DFT results

compound & symmetry & functional & result \\
\hline
Cs2KPb2Cl8 & P-1 & DFT-PBEsol & unit cell volume 582.1 Å³; number of atoms in the cell 13 \\
UIClF & R3m & r2SCAN+rVV10 & unit cell volume (hexagonal axes) 323.3 Å³; number of formula units Z 3 \\
ordered In$_{0.5}$Al$_{0.5}$As$_{0.75}$Sb$_{0.25}$ & R3m, No. 160 & rev-vdW-DF2 & unit cell volume (hexagonal axes, 24 atoms) 673.8 Å³; volume per atom 28.08 Å³ \\
B$_7$As$_2$Sb$_5$ & R3m, No. 160 & MACE-MPA-0+D3(BJ) (machine-learned potential) & unit cell volume (hexagonal axes, Z = 3) 709.4 Å³ \\